Calculated properties

Compound	Method	Remark	Result
Mo₀.₂₅W₀.₇₅Te₂/GaSe heterobilayer	r2SCAN+rVV10	-	binding energy 14.52 meV/Å²; spacing 3.777 Å; interface dipole -0.03 eV
MoTe2 on SnSe2	r2SCAN+rVV10	unreliable, as it has next to no gap	binding energy 15.0 meV/Å²; spacing 3.68 Å; interface dipole -0.204 eV
Bi₂Te₂S/WSe₂ heterobilayer	r2SCAN+rVV10	-	binding energy 15.42 meV/Å²; spacing 3.634 Å
Mo₀.₇₅W₀.₂₅S₂/MoSi₂N₄ heterobilayer	r2SCAN+rVV10	-	binding energy 20.2 meV/Å²; spacing 3.33 Å; interface dipole 0.124 eV
SnS2 on PbBi2Te4	r2SCAN+rVV10	-	binding energy 13.2 meV/Å²; spacing 3.41 Å; interface dipole 0.170 eV
phosphorene/PtSe₂ heterobilayer	r2SCAN+rVV10	-	binding energy 18.42 meV/Å²; spacing 3.382 Å; interface dipole -0.038 eV
PtSTe/TiNBr heterobilayer	r2SCAN+rVV10	unreliable, as it has next to no gap	binding energy 13.03 meV/Å²; spacing 3.665 Å; interface dipole -0.728 eV
MoTeS/PdS₂ heterobilayer	r2SCAN+rVV10	-	binding energy 16.9 meV/Å²; spacing 3.20 Å; interface dipole 0.123 eV
HfS₃/WSSe heterobilayer	r2SCAN+rVV10	-	binding energy 17.71 meV/Å²; spacing 3.499 Å; interface dipole 0.014 eV
SbI3 on GeBi2Te4	r2SCAN+rVV10	-	binding energy 11.34 meV/Å²; spacing 3.655 Å
MoTe₂/PtSeTe heterobilayer	r2SCAN+rVV10	-	binding energy 15.65 meV/Å²; spacing 3.866 Å; interface dipole -0.062 eV
ZrSe₂/HfNBr heterobilayer	r2SCAN+rVV10	-	binding energy 13.6 meV/Å²; spacing 3.46 Å; interface dipole 0.103 eV
ZrNI/ZrNCl heterobilayer	r2SCAN+rVV10	-	binding energy 13.60 meV/Å²; spacing 3.557 Å; interface dipole 0.038 eV
MoTe₂/WSeS heterobilayer	r2SCAN+rVV10	-	binding energy 17.4 meV/Å²; spacing 3.64 Å; interface dipole -0.0743 eV
TeO₂/MgAl₂Se₄ heterobilayer	r2SCAN+rVV10	-	binding energy 12.98 meV/Å²; spacing 3.236 Å; interface dipole 0.041 eV
SnS on PtSe2	r2SCAN+rVV10	-	binding energy 19.6 meV/Å²; spacing 3.27 Å; interface dipole -0.259 eV
InSe/MoO₃ heterobilayer	r2SCAN+rVV10	unreliable, as it has next to no gap	binding energy 8.96 meV/Å²; interface dipole -0.769 eV
In2Se3-oct on BiTeCl	r2SCAN+rVV10	-	binding energy 10.2 meV/Å²; spacing 3.35 Å; interface dipole 0.0536 eV
Mo0.5W0.5S2 on PtTe2	r2SCAN+rVV10	-	binding energy 15.94 meV/Å²; spacing 3.569 Å; interface dipole 0.089 eV
In2Se3-oct/GeH heterobilayer	r2SCAN+rVV10	unreliable, as it has next to no gap	binding energy 8.62 meV/Å²; spacing 2.677 Å; interface dipole 0.515 eV
SnSe/SnSe₂ heterobilayer	r2SCAN+rVV10	unreliable, as it has next to no gap	binding energy 18.90 meV/Å²; spacing 3.27 Å; interface dipole -0.511 eV
WSe2 on MoSSe	r2SCAN+rVV10	-	binding energy 17.58 meV/Å²; spacing 3.541 Å; interface dipole -0.019 eV
PtTeS/HfSe₂ heterobilayer	r2SCAN+rVV10	-	binding energy 14.68 meV/Å²; spacing 3.296 Å; interface dipole 0.132 eV
HfSeS/PtSeS heterobilayer	r2SCAN+rVV10	-	binding energy 14.3 meV/Å²; spacing 3.28 Å; interface dipole -0.0367 eV